Simulation summary

1. Fe(SeO<sub>3</sub>)<sub>2</sub> (space group P2<sub>1</sub>/c, #14): r2SCAN+U m<sub>e</sub>* 2.40 m0
2. Cs<sub>3</sub>H<sub>2</sub>F (space group Immm, #71): PBEsol+D3 (remark: doubtful) m<sub>e</sub>* 0.65 m0
3. Cs<sub>2</sub>Cu<sub>2</sub>PaSe<sub>4</sub> (space group C2/m, #12): r2SCAN+rVV10 m<sub>e</sub>* 1.30 m0
4. MgTaVO<sub>6</sub> (space group P4<sub>2</sub>nm, #102): r²SCAN m<sub>e</sub>* 2.50 m0
5. ZnCdSb<sub>2</sub>Te<sub>4</sub>Cl<sub>2</sub> (space group C2/m, #12): r²SCAN m<sub>e</sub>* 0.20 m0
6. CdAt<sub>2</sub> (space group R-3m, #166): rVV10 m<sub>e</sub>* 0.10 m0
7. C<sub>14</sub>H<sub>12</sub>Br<sub>2</sub>O<sub>6</sub>Zn (space group C2/c, #15): r2SCAN+rVV10 m<sub>e</sub>* 3.90 m0
8. AlGaO<sub>3</sub> (space group C2/c, #15): PBEsol m<sub>e</sub>* 0.32 m0